DFT results

r2SCAN meta-GGA run on C15 Laves phase BaPd2 finished: density = 9.04 g/cm³, energy above competing phases = -73 meV/atom, cohesive energy = 4.06 eV/atom, states at Fermi level = 0.19 per eV per atom
r2SCAN meta-GGA run on Cd2AuGaO4 [C2/m] finished: density = 8.75 g/cm³, cohesive energy = 3.63 eV/atom
r2SCAN meta-GGA run on LaNd2Ta3O12 [Cmc21] finished: density = 7.95 g/cm³, energy above competing phases = 31 meV/atom
r²SCAN+U+rVV10 run on VReF6 [R-3] finished: density = 5.66 g/cm³, energy above competing phases = 66 meV/atom
r²SCAN+rVV10 run on LaNiBi [P63/mmc] finished: density = 9.14 g/cm³, cohesive energy = 4.60 eV/atom, states at Fermi level = 0.288 per eV per atom
r2SCAN meta-GGA run on AgTe3 [P21/c] finished: density = 6.37 g/cm³, energy above competing phases = 54 meV/atom, cohesive energy = 2.40 eV/atom, states at Fermi level = 0.05 per eV per atom
r2SCAN meta-GGA run on ordered Cs1.5Na0.5CN [P-3m1] finished: density = 2.42 g/cm³, energy above competing phases = 165 meV/atom, cohesive energy = 3.69 eV/atom
r2SCAN meta-GGA run on CaZn2F6 [P42/mnm] finished: density = 4.09 g/cm³, cohesive energy = 4.25 eV/atom
r²SCAN+rVV10 run on GeIrSe [P21/c] finished: density = 10.67 g/cm³, energy above competing phases = 65 meV/atom, cohesive energy = 5.23 eV/atom
r²SCAN+rVV10 run on CsRbPtGe [R3m] finished: density = 4.91 g/cm³, cohesive energy = 3.19 eV/atom
r2SCAN meta-GGA run on ordered Cs0.5K0.5FeS2 [Cmc21] finished: density = 3.02 g/cm³, energy above competing phases = 9 meV/atom, cohesive energy = 3.89 eV/atom
r²SCAN+rVV10 run on GeBrCl [R-3] finished: density = 2.97 g/cm³, cohesive energy = 3.00 eV/atom
r²SCAN+rVV10 run on Ba2TeO3 [Imm2] finished: density = 6.24 g/cm³, cohesive energy = 4.81 eV/atom
r2SCAN meta-GGA run on Mn2Rh4AlGe [P4/nmm] finished: density = 9.46 g/cm³, energy above competing phases = -14 meV/atom, cohesive energy = 5.20 eV/atom, states at Fermi level = 0.17 per eV per atom
rev-vdW-DF2 run on NbTe3 [P21/m] finished: density = 7.25 g/cm³, energy above competing phases = 58 meV/atom, states at Fermi level = 0.41 per eV per atom
r2SCAN meta-GGA run on NaTa2W3H5 [P4/mmm] finished: density = 13.35 g/cm³, cohesive energy = 4.83 eV/atom, states at Fermi level = 0.30 per eV per atom
r2SCAN meta-GGA run on ScW2Re2B5 [Cmcm] finished: density = 13.38 g/cm³, cohesive energy = 7.02 eV/atom, states at Fermi level = 0.31 per eV per atom
r2SCAN meta-GGA run on HfGe [Cmcm] finished: density = 11.54 g/cm³, energy above competing phases = 21 meV/atom, cohesive energy = 5.83 eV/atom, states at Fermi level = 0.30 per eV per atom
r2SCAN meta-GGA run on RbBi2F7 [C2/m] finished: density = 5.98 g/cm³, energy above competing phases = 38 meV/atom, cohesive energy = 3.83 eV/atom
r2SCAN meta-GGA run on K4MoO5 [P-1] finished: density = 3.12 g/cm³, cohesive energy = 4.32 eV/atom
r²SCAN+rVV10 run on MnSbSe2Br [Pnma] finished: density = 5.48 g/cm³, energy above competing phases = -15 meV/atom, cohesive energy = 3.34 eV/atom
r2SCAN meta-GGA run on BaAcMgTaO6 [I-4] finished: density = 8.25 g/cm³, energy above competing phases = -19 meV/atom, cohesive energy = 6.62 eV/atom
r2SCAN meta-GGA run on ThPdPt2 [Cmcm] finished: density = 16.18 g/cm³, cohesive energy = 6.47 eV/atom, states at Fermi level = 0.21 per eV per atom
r2SCAN meta-GGA run on LaMoN3 [C2/c] finished: density = 5.63 g/cm³, energy above competing phases = -10 meV/atom, cohesive energy = 5.89 eV/atom
r²SCAN+rVV10 run on Rb3HgF5 [P63/mcm] finished: density = 5.38 g/cm³, energy above competing phases = 53 meV/atom, cohesive energy = 3.34 eV/atom
r²SCAN+U run on MnOF2 [Cc] finished: density = 4.32 g/cm³
r2SCAN meta-GGA run on CaBN [Cmcm] finished: density = 2.86 g/cm³, cohesive energy = 5.39 eV/atom, states at Fermi level = 0.196 per eV per atom
r2SCAN meta-GGA run on CuGaSi2P4 [I-42m] finished: density = 3.54 g/cm³, cohesive energy = 4.03 eV/atom
r2SCAN meta-GGA run on LuTaCo6B4 [P6/mmm], spin-restricted finished: density = 10.39 g/cm³, cohesive energy = 5.81 eV/atom, states at Fermi level = 0.441 per eV per atom
r2SCAN meta-GGA run on CsGeSiH [P3m1] finished: density = 4.11 g/cm³, energy above competing phases = 60 meV/atom, cohesive energy = 3.04 eV/atom
r²SCAN+rVV10 run on As2Te3 [Cm] finished: density = 5.82 g/cm³, energy above competing phases = 50 meV/atom, cohesive energy = 2.67 eV/atom; vs measured: As2Te3 (C2/m): cohesive energy = 2.64 eV per atom (heats of formation); As2Te3 (monoclinic, C2/m): density = 6.25 g/cm³
r²SCAN+rVV10 run on Cs2PdI2Cl4 [I4/mmm] finished: density = 4.43 g/cm³, energy above competing phases = -28 meV/atom, cohesive energy = 2.94 eV/atom